DFT-r2SCAN gives Al3Ag2Ba2 (C2/m) an imaginary dielectric function ε2 (interband only) at 0.5 eV of 33, an imaginary dielectric function ε2 (interband only) at 0.75 eV of 31, an imaginary dielectric function ε2 (interband only) at 1 eV of 28, an imaginary dielectric function ε2 (interband only) at 1.25 eV of 20, an imaginary dielectric function ε2 (interband only) at 1.5 eV of 18 and an imaginary dielectric function ε2 (interband only) at 2 eV of 9.7.
r²SCAN+rVV10 predicts that Sr2CaYTe4 (P2/m) has an imaginary dielectric function ε2 (interband only) at 0.5 eV of 0.20, an imaginary dielectric function ε2 (interband only) at 0.75 eV of 0.51, an imaginary dielectric function ε2 (interband only) at 1 eV of 1.5, an imaginary dielectric function ε2 (interband only) at 1.25 eV of 0.76, an imaginary dielectric function ε2 (interband only) at 1.5 eV of 0.58 and an imaginary dielectric function ε2 (interband only) at 2 eV of 0.61.
DFT-r2SCAN gives ZrInAl2 (P4/mmm) an imaginary dielectric function ε2 (interband only) at 0.5 eV of 41, an imaginary dielectric function ε2 (interband only) at 0.75 eV of 31, an imaginary dielectric function ε2 (interband only) at 1 eV of 22, an imaginary dielectric function ε2 (interband only) at 1.25 eV of 16, an imaginary dielectric function ε2 (interband only) at 1.5 eV of 14 and an imaginary dielectric function ε2 (interband only) at 2 eV of 13.
DFT-r2SCAN predicts that Ba3Pd2Zn4 (C2/m) has an imaginary dielectric function ε2 (interband only) at 0.5 eV of 55, an imaginary dielectric function ε2 (interband only) at 0.75 eV of 33, an imaginary dielectric function ε2 (interband only) at 1 eV of 27, an imaginary dielectric function ε2 (interband only) at 1.25 eV of 23, an imaginary dielectric function ε2 (interband only) at 1.5 eV of 19 and an imaginary dielectric function ε2 (interband only) at 2 eV of 11.
DFT-r2SCAN gives Fe3V2Ti (P4/mmm) an imaginary dielectric function ε2 (interband only) at 3 eV of 22 and an imaginary dielectric function ε2 (interband only) at 5 eV of 9.1.
r²SCAN+rVV10 gives Y2SrSe3 (P-3m1) an imaginary dielectric function ε2 (interband only) at 0.5 eV of 12, an imaginary dielectric function ε2 (interband only) at 0.75 eV of 3.3, an imaginary dielectric function ε2 (interband only) at 1 eV of 25, an imaginary dielectric function ε2 (interband only) at 1.25 eV of 18, an imaginary dielectric function ε2 (interband only) at 1.5 eV of 7.6 and an imaginary dielectric function ε2 (interband only) at 2 eV of 2.5.
r²SCAN+rVV10 gives SnAgTe2 (R-3m) an imaginary dielectric function ε2 (interband only) at 0.5 eV of 2.3, an imaginary dielectric function ε2 (interband only) at 0.75 eV of 2.3, an imaginary dielectric function ε2 (interband only) at 1 eV of 3.1, an imaginary dielectric function ε2 (interband only) at 1.25 eV of 7.6, an imaginary dielectric function ε2 (interband only) at 1.5 eV of 27 and an imaginary dielectric function ε2 (interband only) at 2 eV of 12.
DFT-r2SCAN predicts that In3AuYb3Ge2 (P-62m) has an imaginary dielectric function ε2 (interband only) at 0.5 eV of 46, an imaginary dielectric function ε2 (interband only) at 0.75 eV of 43, an imaginary dielectric function ε2 (interband only) at 1 eV of 21, an imaginary dielectric function ε2 (interband only) at 1.25 eV of 18, an imaginary dielectric function ε2 (interband only) at 1.5 eV of 31 and an imaginary dielectric function ε2 (interband only) at 2 eV of 27.
DFT-r2SCAN gives Sc5Y3S8 (R-3m) an imaginary dielectric function ε2 (interband only) at 0.5 eV of 11, an imaginary dielectric function ε2 (interband only) at 0.75 eV of 3.9, an imaginary dielectric function ε2 (interband only) at 1 eV of 2.5, an imaginary dielectric function ε2 (interband only) at 1.25 eV of 2.1, an imaginary dielectric function ε2 (interband only) at 1.5 eV of 1.7 and an imaginary dielectric function ε2 (interband only) at 2 eV of 1.5.
DFT-r2SCAN predicts that GaAu2Mg8 (C2/m) has an imaginary dielectric function ε2 (interband only) at 0.5 eV of 82, an imaginary dielectric function ε2 (interband only) at 0.75 eV of 54, an imaginary dielectric function ε2 (interband only) at 1 eV of 35, an imaginary dielectric function ε2 (interband only) at 1.25 eV of 37, an imaginary dielectric function ε2 (interband only) at 1.5 eV of 40 and an imaginary dielectric function ε2 (interband only) at 2 eV of 20.
DFT-r2SCAN predicts that Cd3LiRb4F12 (Im-3m) has an imaginary dielectric function ε2 (interband only) at 3 eV of 0.01 and an imaginary dielectric function ε2 (interband only) at 5 eV of 0.00.
DFT-r2SCAN gives MnNdGeH (P4/nmm) an imaginary dielectric function ε2 (interband only) at 3 eV of 11 and an imaginary dielectric function ε2 (interband only) at 5 eV of 8.7.
DFT-r2SCAN gives AlMnSc2 (P4/mmm) an imaginary dielectric function ε2 (interband only) at 3 eV of 12 and an imaginary dielectric function ε2 (interband only) at 5 eV of 8.0.
DFT-r2SCAN predicts that Ga3Ag2Mg (Pmc21) has an imaginary dielectric function ε2 (interband only) at 0.5 eV of 146, an imaginary dielectric function ε2 (interband only) at 0.75 eV of 87, an imaginary dielectric function ε2 (interband only) at 1 eV of 61, an imaginary dielectric function ε2 (interband only) at 1.25 eV of 61, an imaginary dielectric function ε2 (interband only) at 1.5 eV of 45 and an imaginary dielectric function ε2 (interband only) at 2 eV of 25.
DFT-r2SCAN gives Cr2LaSi2C (P4/mmm) an imaginary dielectric function ε2 (interband only) at 3 eV of 15 and an imaginary dielectric function ε2 (interband only) at 5 eV of 10.
DFT-r2SCAN predicts that YFeGe (I4/mmm) has an imaginary dielectric function ε2 (interband only) at 3 eV of 11 and an imaginary dielectric function ε2 (interband only) at 5 eV of 8.5.
DFT-r2SCAN predicts that Zn2TaMg (P4/mmm) has an imaginary dielectric function ε2 (interband only) at 3 eV of 24 and an imaginary dielectric function ε2 (interband only) at 5 eV of 8.5.
DFT-r2SCAN predicts that Zn7Ir (Fm-3m) has an imaginary dielectric function ε2 (interband only) at 3 eV of 17 and an imaginary dielectric function ε2 (interband only) at 5 eV of 7.7.
DFT-r2SCAN gives AgScY2O (P4/mmm) an imaginary dielectric function ε2 (interband only) at 3 eV of 6.7 and an imaginary dielectric function ε2 (interband only) at 5 eV of 5.9.
DFT-r2SCAN gives CdBeZr (Cmcm) an imaginary dielectric function ε2 (interband only) at 3 eV of 12 and an imaginary dielectric function ε2 (interband only) at 5 eV of 6.8.
DFT-r2SCAN predicts that Sc2Si (P4/nmm) has an imaginary dielectric function ε2 (interband only) at 3 eV of 10 and an imaginary dielectric function ε2 (interband only) at 5 eV of 9.0.
r²SCAN+rVV10 gives La2PtAs (Cmcm) an imaginary dielectric function ε2 (interband only) at 0.5 eV of 12, an imaginary dielectric function ε2 (interband only) at 0.75 eV of 8.3, an imaginary dielectric function ε2 (interband only) at 1 eV of 6.8, an imaginary dielectric function ε2 (interband only) at 1.25 eV of 6.2, an imaginary dielectric function ε2 (interband only) at 1.5 eV of 8.8 and an imaginary dielectric function ε2 (interband only) at 2 eV of 15.
DFT-r2SCAN gives Sn2Pt5Ca (Immm) an imaginary dielectric function ε2 (interband only) at 3 eV of 9.1 and an imaginary dielectric function ε2 (interband only) at 5 eV of 6.5.
DFT-r2SCAN predicts that Zn4Sr2Ge3Si (P-4m2) has an imaginary dielectric function ε2 (interband only) at 0.5 eV of 37, an imaginary dielectric function ε2 (interband only) at 0.75 eV of 19, an imaginary dielectric function ε2 (interband only) at 1 eV of 13, an imaginary dielectric function ε2 (interband only) at 1.25 eV of 7.1, an imaginary dielectric function ε2 (interband only) at 1.5 eV of 6.6 and an imaginary dielectric function ε2 (interband only) at 2 eV of 17.